2H-SiC (P63mc), temperature: 300, bands: hse06, carriers: holes, doping: 19 | AMSET (r2SCAN's bands fitted to HSE06's, with spin-orbit coupling) | polar optical phonon (POP) fraction of intrinsic hole scattering at 300 K: 48 % | intrinsic hole–polar-phonon scattering rate at 300 K: 1.8 per ps | AMSET thermopower at 300 K for 10¹⁹ cm⁻³ hole doping: 383 μV/K